Calculated properties

| Crystal | Space group | Theory | Remark | Total magnetic moment per formula unit [μB] |
|---|---|---|---|---|
| hexagonal MnNiP (manganese nickel phosphide) | P-62m | MS2 | other calculations of this phase find no net moment | 2.57 |
| monoclinic BiTa3O9 (bismuth tantalum oxide) | P21/m | DFT-HSE06 | - | 0.00 |
| monoclinic BaN2 (barium nitride) | C2/c | DFT-PBEsol | - | 0.00 |
| tetragonal Ta-Fe-Rh compound TaFe2Rh | P4/mmm | DFT-r2SCAN | the magnetic order is undecided | 5.07 |
| HfPt6Sn | P4/mmm | DFT-r2SCAN | - | 0.00 |
| tetragonal LiMgVO4 (lithium magnesium vanadium oxide) | I-4 | r2SCAN+D3 | - | 0.00 |
| tetragonal Co-Ni-Be compound CoNi4Be8 | I4/mmm | DFT-r2SCAN | the magnetic order is undecided | 0.86 |
| Mn2CuSi | F-43m | DFT-PBEsol | doubtful; another spin order may be lower | 1.00 |
| orthorhombic BaS·6H2O | Pmm2 | r2SCAN+rVV10 | - | 0.00 |
| monoclinic (C4H6O2)(Br2) | C2/m | r2SCAN+D4 | - | 0.00 |
| hexagonal Zr-Co compound ZrCo5 | P6/mmm | DFT-r2SCAN | - | 7.46 |
| orthorhombic ZnCu2SiTe2Se2 | Fmm2 | r2SCAN+rVV10 | - | 0.00 |
| cubic BaPd6TiS8 (barium palladium titanium sulfide) | Pm-3 | DFT-r2SCAN | the magnetic order is undecided | 0.00 |
| tetragonal PbCoCu2O4 (lead cobalt copper oxide) | P4/mmm | optB86b-vdW | another spin order may be lower | 1.70 |
| trigonal Ni-Ag-Cu compound NiAgCu2 | P-3m1 | DFT (LDA) | doubtful | 0.11 |
| Cr2NiPt5 | I4/mmm | DFT-PBEsol | another spin order may be lower | 5.10 |
| monoclinic ZnInAlS4 (zinc indium aluminum sulfide) | P21/m | r2SCAN+rVV10 | - | 0.00 |
| tetragonal NiTaO4 (nickel tantalum oxide) | I41md | r2SCAN+U | - | 1.00 |
| trigonal BiGeS4 | P-3 | r2SCAN+rVV10 | - | 0.00 |
| monoclinic Sr2PuRuO6 (strontium plutonium ruthenium oxide) | P21/c | DFT-r2SCAN | - | 2.0 |
| cubic Pr-Y-Ni-Bi compound Pr7YNi8Bi8 | F-43m | DFT-HSE06 | 4f moments left out | 0.00 |
| orthorhombic CdZn3O4 (cadmium zinc oxide) | Pmn21 | r2SCAN+rVV10 | - | 0.00 |
| triclinic Hf3Ni2IrH3 (hafnium nickel iridium hydride) | P-1 | DFT-r2SCAN | - | 0.00 |
| tetragonal Mg2ZnN2 (magnesium zinc nitride) | I4/mmm | DFT-r2SCAN | - | 0.00 |